Computed values

Task: estimate the r2SCAN meta-GGA result for BaRh2GaGe (I4mm).
Answer: states at the Fermi level 0.34 per eV per atom

Q: What does r2SCAN meta-GGA give for CaY2Si6 (P6/mmm)?
A: The states at the Fermi level is 0.49 per eV per atom.